Computed values

Within PBE, the (1 0 1) face of C16 Zr₂Ni (I4/mcm) (slab thickness = 10.2 Å) is found to have a work function of 3.53 eV.
The (1 0 0) face of vanadium(IV) oxide(R) (slab thickness = 6.9 Å) was studied in PBE, where its work function equals 5.79 eV. Experimentally, VO2 (P21/c) has a work function of 4.81 eV.